DFT results

crystal; space group; functional; remark; result
CsTe2O6; No. 227; GGA-PBE; -; volume of the unit cell (Z = 8) 1183 Å³
Ir2NiPt2; No. 166; GGA-PBEsol; -; "volume of the unit cell (hexagonal axes) 207.4 Å³; number of formula units Z 3"
Tl2AgAuTe2; No. 187; r2SCAN+rVV10; -; volume of the unit cell (Z = 1) 175.1 Å³
Mn3FePd3Ni; Imm2; GGA-PBEsol; not the ground state; "volume of the unit cell 215.3 Å³; number of formula units Z 2; volume per atom 13.46 Å³"
Ag2TiSe3; No. 36; r2SCAN+rVV10; -; "volume of the unit cell 583.7 Å³; number of formula units Z 4"
Ga4Se3S; No. 186; r2SCAN+D3(BJ); -; volume of the unit cell (16 atoms) 380.2 Å³
AgHg2BSe4; I-42m; r2SCAN+rVV10; -; "volume of the unit cell 380.0 Å³; number of formula units Z 2"
WRe3Se2Te6; No. 156; rVV10; -; "volume of the unit cell 306.5 Å³; number of formula units Z 1"
CoNiSi4; P4/mmm; GFN1-xTB (tight binding); -; volume of the unit cell (6 atoms) 85.04 Å³
Cu3NiO5; No. 2; r2SCAN+U; -; "volume of the unit cell 177.7 Å³; number of atoms in the cell 18; volume per atom 9.870 Å³"
tetragonal Mo2N; -; LDA; -; volume of the unit cell (Z = 4) 139.5 Å³
hcp Pd; -; PET-OMat-S (machine-learned potential); -; "volume of the unit cell 30.77 Å³; number of atoms in the cell 2; volume per atom 15.38 Å³"
Pb4Ga4GeS12; P-421c; r²SCAN; -; volume of the unit cell (42 atoms) 1014 Å³
Sc3In2Ga; No. 123; r²SCAN; -; "volume of the unit cell 126.0 Å³; number of atoms in the cell 6"
SnGe2STe2; Cm; r²SCAN; -; "volume of the unit cell (12 atoms) 331.7 Å³; volume per atom 27.65 Å³"
MgO; Fm-3m; LDA; -; "volume of the unit cell 73.80 Å³; number of formula units Z 4"
Ge2Sn; P3m1; SevenNet-l3i5 (machine-learned potential); -; volume of the unit cell (6 atoms) 163.3 Å³
PbZn2O4; No. 65; r²SCAN; -; volume of the unit cell (Z = 2) 175.6 Å³
La2GeH2; I4/mmm; HSE; -; "volume of the unit cell 191.4 Å³; number of atoms in the cell 10; volume per atom 19.14 Å³"
InGaScAlO6; No. 8; MACE-MPA-0 (machine-learned potential); -; "volume of the unit cell 243.7 Å³; number of formula units Z 2"
FeTa3S6; No. 182; r²SCAN; -; volume of the unit cell (Z = 2) 355.0 Å³
Sc2TlInSe4; No. 10; PET-MAD-S 1.6 (machine-learned potential); -; "volume of the unit cell 207.1 Å³; number of atoms in the cell 8; volume per atom 25.88 Å³"
Pd6As2Se; No. 12; r²SCAN; -; "volume of the unit cell (Z = 2) 293.0 Å³; volume per atom 16.28 Å³"
Pt4NiPdSi3; No. 6; PET-OMat-S (machine-learned potential); -; "volume of the unit cell (Z = 1) 127.8 Å³; volume per atom 14.20 Å³"
LiFeSe4O10; No. 30; r2SCAN+U; -; "volume of the unit cell (Z = 2) 421.4 Å³; volume per atom 13.17 Å³"
NaLi3Be2Te4; No. 8; HISS; -; "volume of the unit cell 462.3 Å³; number of formula units Z 2"
Li2SrSiO4; No. 152; PET-OMat-S (machine-learned potential); -; "volume of the unit cell 279.3 Å³; number of atoms in the cell 24; volume per atom 11.64 Å³"
Pt3P4; P21/c; r2SCAN+rVV10; -; "volume of the unit cell 1102 Å³; number of formula units Z 10"
Co2Pt3Ni4; No. 12; GGA-PBEsol; -; "volume of the unit cell 217.9 Å³; number of formula units Z 2"
CeRu4P12; Im-3; OFR2; -; "volume of the unit cell (Z = 2) 520.2 Å³; volume per atom 15.30 Å³"
BaSr2Al4O9; No. 166; r²SCAN; -; volume of the unit cell (hexagonal axes, 48 atoms) 540.3 Å³
joséite-A (Bi4TeS2); -; rev-vdW-DF2; -; "volume of the unit cell (hexagonal axes) 639.2 Å³; number of formula units Z 3"